1. AgCdAlTe3 (C222, no. 21): HSE06 cell volume (Z = 4) 774.0 Å³
2. Ca2NiPtGa (Cm, no. 8): r²SCAN unit cell volume (10 atoms) 201.4 Å³
3. MgThTeO6 (P312, no. 149): r²SCAN unit-cell volume 117.5 Å³, number of atoms in the cell 9
4. CaTcO3 (Pnma): r²SCAN unit cell volume (20 atoms) 231.8 Å³, volume per atom 11.59 Å³
5. CsAuTe2Se (C2/c, no. 15): PBEsol conventional cell volume 689.1 Å³, number of atoms in the cell 20
6. Tm5Te8 (C2/m, no. 12): r²SCAN+rVV10 cell volume (26 atoms) 885.3 Å³
7. PbMnF6 (Fm-3m): r²SCAN+U unit-cell volume 607.0 Å³, number of formula units Z 4
8. KLaHf2O6 (P4/mmm, no. 123): SevenNet-0+D3(BJ) (machine-learned potential) conventional cell volume 138.2 Å³, number of formula units Z 1
9. KBaSiO3(OH) (P21, no. 4): r²SCAN cell volume V 244.6 Å³, number of formula units Z 2
10. BaPtSb (P-6m2, no. 187): r²SCAN+rVV10 cell volume 88.17 Å³, number of atoms in the cell 3
11. K12Hg2AsTe5 (R-3m, no. 166): r²SCAN+rVV10 conventional cell volume (hexagonal axes, 120 atoms) 4994 Å³, volume per atom 41.62 Å³
12. TiNb (Pmm2, no. 25): BLYP unit cell volume (Z = 3) 110.5 Å³
13. LaBi2 (Cmce, no. 64): PBEsol volume of the unit cell (24 atoms) 763.1 Å³
14. ZrSn3Se8 (P-3m1, no. 164): PET-MAD-S 1.6+D3(BJ) (machine-learned potential) unit cell volume (Z = 1) 312.2 Å³
15. Cs2V4O11 (Pmm2, no. 25): r²SCAN volume of the unit cell 294.1 Å³, number of formula units Z 1, volume per atom 17.30 Å³
16. Pt4S2SeTe5 (P3m1, no. 156): LDA unit cell volume 264.8 Å³, number of formula units Z 1, volume per atom 22.07 Å³